SrCaPt3Zn (R3m) was studied in rMS-RPBEl, where its average DOS within approximately ±0.2 eV of the Fermi level equals 0.299 states/eV per atom. Within r2SCAN+SOC, Lu3TeS2 (P-3m1) is found to have an average DOS within approximately ±0.2 eV of the Fermi level of 0.483 states/eV per atom. rock-salt NbC (Fm-3m) (+2.25% shear strain between [110] and [001]) was studied in HISS (remark: doubtful: the differences between the cells may be largely numerical noise or rounding), where its average DOS within approximately ±0.2 eV of the Fermi level equals 0.269 states/eV per atom and its mean magnitude of the group velocity on the Fermi surface equals 10.95 10⁵ m/s. NaTiS2 (P-3m1) was studied in LDA, where its average DOS within approximately ±0.2 eV of the Fermi level equals 0.549 states/eV per atom and its mean magnitude of the group velocity on the Fermi surface equals 3.448 10⁵ m/s.